DFT results

Within r²SCAN and r²SCAN+rVV10, C5H8LiNO4 [P1] (remark: signs depend on the cell's orientation) is found to have an electronic part of the linear electro-optic coefficient r22 of 0.68 pm/V, an electronic part of the linear electro-optic coefficient r32 of 0.01 pm/V, an electronic part of the linear electro-optic coefficient r31 of -0.06 pm/V, an electronic part of the linear electro-optic coefficient r63 of 0.24 pm/V, an electronic part of the linear electro-optic coefficient r11 of 0.07 pm/V and an electronic part of the linear electro-optic coefficient r21 of 0.28 pm/V.